crystal, space group, theory, absorption of a small sphere in water (400 to 700 nm) [μm²/μm³], absorption of a small sphere in water (700 to 1350 nm) [μm²/μm³]
Ca1 Cu2 Si2 Sr1, P-3m1, r²SCAN, 40, 4.2